compound	symmetry	system	functional	remark	result
LaCrS3	Pnma	(001) surface plane, t_film = 19.4 Å	r2SCAN+rVV10	-	VBM depth below vacuum 4.76 eV
Pd5PtCu6	C2/m	-	r2SCAN meta-GGA	-	CIE 1976 lightness 84; color coordinate a* 0.00; b* (CIELAB color) 5; CIELAB chroma C* 5
Sc3MgPd2	P4/mmm	-	r2SCAN meta-GGA	-	unscreened plasma energy of the conduction electrons 4.60 eV; smallest principal Drude plasma energy ħω_p 3.44 eV; lowest bulk plasmon energy 11.39 eV; localized surface plasmon resonance quality factor −ε1/ε2 at 633 nm 0.51; opaque-surface solar absorptance α_sol 40 %; T_vis of a 10 nm film 45 %
Cr2Pd3Pt3	Pmmm	-	r2SCAN meta-GGA	-	elastic constant C44 92.8 GPa; elastic constant C55 93.7 GPa; elastic constant C66 99.6 GPa
SrIr3B2	P6/mmm	-	HSE06 hybrid DFT	-	lowest optical-branch frequency at the BZ center (negative for an imaginary mode) 100.4 cm^-1
BeGeSb2	I-42d	at 600 K	r2SCAN+rVV10	-	lattice thermal conductivity (kL) 16 W/(m·K); κL (isotopically pure) 16 W/(m·K); κph with boundary scattering for 100 nm grains 6.3 W/(m·K); phonon thermal diffusivity Dph 10 mm²/s; CV per unit volume 1.60 MJ/(m³ K); heat-capacity-weighted relative anharmonic linewidth (% of phonon frequency) 1.1
orthorhombic Cu2CdSiS4(010)/GaSe(0001) [P6_3/mmc] junction	-	-	r2SCAN+rVV10	-	ideal work of separation (W_sep) 0.28 J m-2; shortest nearest-neighbor distance across the interface 3.24 Å; dipole-induced potential shift at the interface 0.23 eV
ordered TiGe0.5Si1.5	Pmmn	temperature: 300 K	r2SCAN meta-GGA	metallic, and in good metals electrons carry most of the heat; the lattice part leaves out scattering by electrons, so may be too high	Wiedemann–Franz electronic thermal conductivity at 300 K 38 W/(m·K); a-axis lattice thermal conductivity 25 W/(m·K); lattice thermal conductivity along the b axis 25 W/(m·K); lattice thermal conductivity along the c axis 7.4 W/(m·K)